[DFT (r2SCAN)] Cs2CO3 [Pnma]: 5p-projected electron count per Cs site in the occupied bands = 5.9, mean energy of the filled cesium 5p states measured from the valence band edge = -7.48 eV, 2p-projected electron count per C site in the occupied bands = 1.4, mean energy of the filled carbon 2p states measured from the valence band edge = -5.50 eV, 2p-projected electron count per O site in the occupied bands = 4.9, mean energy of the filled oxygen 2p states measured from the valence band edge = -2.76 eV
[r2SCAN with HSE06 band edges] dolomite-type CaSn(BO3)2, oxygen self-interstitial, under the most favorable growth conditions for the defect (remark: further charges may be stable): defect formation energy with E_F halfway between the VBM and CBM = 3.13 eV